orthorhombic CdSb (cadmium antimonide) [Pbca]; MACE-MPA-0 (machine-learned potential); cell volume (Z = 8) 485.5 Å³
SrSiN2 [P21/c]; r2SCAN+rVV10; cell volume 218.1 Å³; number of atoms in the cell 16
cubic AlMn3 [Pm-3n]; DFT (PBEsol); volume of the unit cell (8 atoms) 89.39 Å³
tetragonal CaIr2Si2Sr [P4mm]; r2SCAN meta-GGA; unit cell volume 132.2 Å³; number of atoms in the cell 6; volume per atom 22.04 Å³
tetragonal LaSi2Zn2 [P4/mmm]; DFT (PBEsol); volume of the conventional unit cell 90.87 Å³; number of formula units Z 1; volume per atom 18.17 Å³
ScInN2 [C2/m]; PET-MAD-S 1.6+D3(BJ) (machine-learned potential); cell volume (24 atoms) 283.6 Å³
tetragonal Au3Pd [I4/mmm]; r2SCAN+SOC; volume of the conventional unit cell 133.5 Å³; number of formula units Z 2; volume per atom 16.69 Å³
orthorhombic beta-lithium aluminum oxide; AM05; unit cell volume (16 atoms) 166.0 Å³
MgHf2N3 [P-3m1]; r2SCAN+rVV10; conventional cell volume 67.44 Å³; number of atoms in the cell 6; volume per atom 11.24 Å³
orthorhombic Hf3Ti [Imm2]; PET-OMat-S (machine-learned potential); volume of the conventional unit cell 170.1 Å³; number of formula units Z 2
trigonal Co2PtSi6 [P-3m1]; rev-vdW-DF2; unit cell volume 124.6 Å³; number of formula units Z 1
orthorhombic Sr(OH)2 (strontium hydroxide) [Pnma]; r2SCAN+D4; unit-cell volume (20 atoms) 230.0 Å³; volume per atom 11.50 Å³
hexagonal GeO (germanium(II) oxide) [P6_3mc]; DFT-LDA; unit cell volume (8 atoms) 116.7 Å³
tetragonal As4In5Sb [I-4]; DFT-LDA; unit-cell volume 575.5 Å³; number of formula units Z 2; volume per atom 28.77 Å³
Li10Zn7Pb3 [C2]; r2SCAN meta-GGA; unit-cell volume (40 atoms) 654.0 Å³
rhombohedral ordered HgSe0.5Te0.5 [R3m]; DFT-LDA; unit cell volume (hexagonal axes) 300.1 Å³; number of atoms in the cell 12
orthorhombic AsBiSr3 [Pmmn]; r2SCAN meta-GGA; cell volume V 364.7 Å³; number of formula units Z 2
triclinic AgHgNaSeSiTe3 [P1]; HSE06 hybrid DFT; cell volume V (Z = 1) 251.7 Å³
hexagonal KO4ScSi [P6_3]; r2SCAN meta-GGA; cell volume V (Z = 2) 234.3 Å³
monoclinic S4Sb3 [C2/m]; r2SCAN+rVV10; unit cell volume 3543 Å³; number of atoms in the cell 140; volume per atom 25.31 Å³
Ga2Al2N3Sb [Pm]; r2SCAN meta-GGA; unit-cell volume (8 atoms) 118.9 Å³
orthorhombic GaLiO13Sn2Ta2Zr [C222_1]; HSE06 hybrid DFT; unit cell volume 913.6 Å³; number of atoms in the cell 80
tetragonal As6Ga7N [I-4m2]; GFN1-xTB (tight binding); conventional cell volume (28 atoms) 618.3 Å³
monoclinic Ag2Si4Sr3 [C2/m]; r2SCAN meta-GGA; cell volume 439.2 Å³; number of formula units Z 2; volume per atom 24.40 Å³